Computed values

* Y3Al5O12 (110) grown on TiNiSn (110): r2SCAN+rVV10 interface separation energy 2.16 J/m^2, minimum interfacial distance 1.85 angstrom, interface dipole barrier -1.79 eV
* Ti2AlN (0001) grown on In2Si2O7 (010): r2SCAN+rVV10 (remark: this method failed a lab check: work of separation) interface separation energy 3.06 J/m^2